First-principles data

DFT-r2SCAN predicts that KAg4F7 (space group Cm) has an electron effective mass of 10.00 m_e. DFT-PBEsol predicts that indium-site cadmium (next to 2 In and 8 Sb) in tetragonal In6AsSb5 (space group P4mm) (1 in every 12 substituted) has a DOS near E_F (about ±0.4 eV) of 0.420 states/eV per atom. r2SCAN+U predicts that monoclinic LiY5Mo2O12 (space group Cm) has a magnetization M of 0.00 μB per atom. r2SCAN+rVV10 gives monoclinic BiTeI (space group P21/m) a nearest-neighbour Bi–Te distance of 3.03 Å and a nearest-neighbour Bi–I distance of 3.28 Å. DFT-r2SCAN gives rhombohedral KH3F4 (space group R-3c) a hull distance of 0.0 meV per atom, a cohesive energy of the solid of 3.50 eV atom⁻¹ and a crystal density of 2.13 g/cm3. r2SCAN+rVV10 gives In3SnTe4 (space group I4/mmm) an In 5s projected DOS at the Fermi level (states/eV per In atom) of 0.34, an In 5p projected DOS at the Fermi level (states/eV per In atom) of 0.15, a Sn 5s projected DOS at the Fermi level (states/eV per Sn atom) of 0.049, a Sn 5p projected DOS at the Fermi level (states/eV per Sn atom) of 0.21, a Te 5s projected DOS at the Fermi level (states/eV per Te atom) of 0.019 and a Te 5p projected DOS at the Fermi level (states/eV per Te atom) of 0.32. DFT-HSE06 gives rhombohedral YbOCl (space group R-3m) an electronic dielectric constant of 3.36, a refraction index of 1.83, a n_max − n_min of 0.092, a normal-incidence reflectivity from ε_∞ of 0.087 and an electronic contribution to the polarizability of 5.76 Å³ per formula unit. r2SCAN+rVV10 predicts that NbSe3 (space group P21/m) has a magnetization M of 0.00 μB per atom. GAM predicts that tetragonal Ta2V (space group P4/nmm) has an atomic volume of 16.8 Å3/atom. DFT-r2SCAN gives monoclinic Zr2NiAs (space group P21/m) a phonon energy at 50% accumulation of the 77 K electrical resistivity of 17 meV. r2SCAN+U predicts that triclinic Rb6CuSi2O8 (space group P-1) has a hull distance of 0.0 meV per atom and a crystal density of 3.91 g/cm3. DFT-r2SCAN predicts that tetragonal Pt5GeAs (space group P4/mmm) has a mean ε2 over 800–2500 nm (interband only, no Drude term) of 26. DFT-HSE06 gives tetragonal BaMnAsF (space group P4/nmm) a calculated minimum direct band gap of 1.86 eV and a calculated band-gap energy (incl. SOC) of 1.82 eV. DFT-r2SCAN predicts that hexagonal Nb4GaC2S (space group P-6m2) has an atomic volume of 14.1 Å3/atom. DFT-r2SCAN predicts that trigonal Sr9In3O2 (space group P-3m1) has a d ln M/d ln V of 0.31 and a K of 32.3 GPa. DFT-r2SCAN predicts that rhombohedral CaTa4N3 (space group R-3m) has a ΔH_f of -1.11 eV atom⁻¹.